Computed values

Ba2SrReO6 (barium strontium rhenium oxide) (space group I4/m) / PBEsol / unit-cell volume (20 atoms): 306.5 Å³
Ca2Cu2Si (calcium copper silicide) (space group C2/c) / PBEsol / cell volume V (Z = 4): 380.6 Å³